According to PBEsol, Ag2F3 (R-3c) has a cell volume V (hexagonal axes) of 450.8 Å³, a number of atoms in the cell of 30 and a volume per atom of 15.03 Å³.
According to rev-vdW-DF2, GeTe3I2 (P-3m1) has a unit-cell volume of 210.4 Å³, a number of atoms in the cell of 6 and a volume per atom of 35.07 Å³.